DFT results

| crystal | space group | theory | result |
|---|---|---|---|
| MgGeNSb | P3m1 | r2SCAN meta-GGA | unit cell volume (Z = 1) 82.82 Å³; volume per atom 20.71 Å³ |
| rock salt zirconium mononitride | Fm-3m | DFT-LDA | unit cell volume 93.01 Å³; number of formula units Z 4; volume per atom 11.63 Å³ |